First-principles data

Q: What does TPSS give for Li5Ni (P-62m)?
A: The unit cell volume is 92.83 Å³, the number of atoms in the cell is 6 and the volume per atom is 15.47 Å³.

Task: estimate the SevenNet-0 (machine-learned potential) result for Hf₃ZrAl₁₂ (Amm2, No. 38).
Answer: unit cell volume (32 atoms) 552.3 Å³

Task: estimate the DFT (r2SCAN) result for LiMn₃AsTe₂ (P2₁/m, No. 11).
Answer: unit cell volume (Z = 2) 356.4 Å³

Task: estimate the r2SCAN+rVV10 result for Li₃Tl₂I₅ (C2/m, No. 12).
Answer: unit cell volume (Z = 2) 665.4 Å³ and volume per atom 33.27 Å³

Q: What does DFT (r2SCAN) give for tristrontium dinitride (Ia-3, No. 206)?
A: The unit cell volume (80 atoms) is 1842 Å³ and the volume per atom is 23.02 Å³.

Task: estimate the r2SCAN+rVV10 result for IBr (Cmcm).
Answer: unit cell volume (8 atoms) 291.8 Å³

Task: estimate the DFT (r2SCAN) result for Sc₃ZnC (Imma, No. 74).
Answer: unit cell volume (Z = 4) 358.0 Å³ and volume per atom 17.90 Å³

Q: What does DFT (PBE) give for KSbP2O8 (R-3)?
A: The unit cell volume (hexagonal axes) is 534.2 Å³ and the number of formula units Z is 3.

Q: What does DFT (r2SCAN) give for CdHg6Te7 (R3m)?
A: The unit cell volume (hexagonal axes) is 1490 Å³, the number of atoms in the cell is 42 and the volume per atom is 35.48 Å³.

Task: estimate the DFT (PBEsol) result for NiCuTe (P4/nmm).
Answer: unit cell volume (Z = 2) 92.97 Å³

Task: estimate the DFT (r2SCAN) result for ZnAlSbTe (R3m, No. 160).
Answer: unit cell volume (hexagonal axes, Z = 3) 348.6 Å³ and volume per atom 29.05 Å³

Q: What does hybrid DFT (HSE06) give for Ca₄Au (Pm-3m, No. 221)?
A: The unit cell volume is 199.5 Å³ and the number of formula units Z is 1.

Q: What does PET-MAD-S 1.6 (machine-learned potential) give for YPt₂Si₂ (P4/nmm, No. 129)?
A: The unit cell volume (Z = 2) is 171.4 Å³.

Task: estimate the MACE-MPA-0 (machine-learned potential) result for TaNbMo₂ (Cmm2, No. 35).
Answer: unit cell volume 135.6 Å³ and number of formula units Z 2

Q: What does DFT (PBEsol) give for RuCoPtSi₆ (I4mm, No. 107)?
A: The unit cell volume is 259.6 Å³ and the number of atoms in the cell is 18.

Task: estimate the DFT (PBEsol) result for CaMgCo₂N₂ (P-4m2, No. 115).
Answer: unit cell volume 77.16 Å³, number of formula units Z 1 and volume per atom 12.86 Å³